r2SCAN meta-GGA gives monoclinic Ti2Ni3Cu2 (C2/m) a volume of the conventional unit cell of 169.5 Å³ and a number of formula units Z of 2. r2SCAN meta-GGA gives tetragonal ScHfN2 (P4/mmm) a volume of the conventional unit cell of 45.68 Å³ and a number of formula units Z of 1. r2SCAN+rVV10 gives Heusler ScNi2Al a unit cell volume (Z = 4) of 215.0 Å³. DFT (PBEsol) predicts that rhombohedral GaBAsSb (R3m) has a volume of the conventional unit cell (hexagonal axes) of 243.0 Å³, a number of atoms in the cell of 12 and a volume per atom of 20.25 Å³. GFN1-xTB (tight binding) gives RuCo2NiSi8 (R3m) a volume of the unit cell (hexagonal axes) of 527.0 Å³ and a number of formula units Z of 3. HSE06 hybrid DFT predicts that Hf2TiRh3Ni2B (Amm2) has a unit cell volume of 244.2 Å³, a number of atoms in the cell of 18 and a volume per atom of 13.57 Å³. optB86b-vdW gives tetragonal BaSr2InO (P4/mmm) a unit-cell volume of 145.9 Å³, a number of atoms in the cell of 5 and a volume per atom of 29.18 Å³. SCAN+rVV10 predicts that orthorhombic Ti3Pt4Si4 (Immm) has a unit cell volume of 324.0 Å³, a number of atoms in the cell of 22 and a volume per atom of 14.73 Å³. rVV10 gives monoclinic AsSCl (P21/m) a volume of the conventional unit cell of 142.1 Å³, a number of formula units Z of 2 and a volume per atom of 23.68 Å³. optPBE-vdW gives rhombohedral ZrNbP2 (R3m) a conventional cell volume (hexagonal axes, 12 atoms) of 211.5 Å³. EAM (force field) gives Au (Fm-3m) a cell volume (4 atoms) of 67.92 Å³ and a volume per atom of 16.98 Å³. DFT (PBEsol) gives V5CoPb2 (P-4m2) a unit-cell volume (Z = 1) of 118.7 Å³ and a volume per atom of 14.84 Å³. r2SCAN+rVV10 predicts that triclinic Rb2At6IBr (P1) has a unit-cell volume of 463.2 Å³, a number of formula units Z of 1 and a volume per atom of 46.32 Å³. HSE06 hybrid DFT predicts that monoclinic Na2LiAgAu2C6 (C2) has a volume of the unit cell of 485.9 Å³ and a number of formula units Z of 2. DFT (PBEsol) gives AgCu6 (R-3) a unit-cell volume (hexagonal axes) of 254.8 Å³ and a number of atoms in the cell of 21. r2SCAN meta-GGA gives stannite-type CuZn2InS4 a volume of the conventional unit cell (Z = 2) of 325.8 Å³.